monoclinic In$_5$S$_7$Tl in P2$_1$/m / r2SCAN meta-GGA / field gradient Vzz (Tl): 5.47 ×10²¹ V/m² / field gradient's asymmetry (Tl): 0.19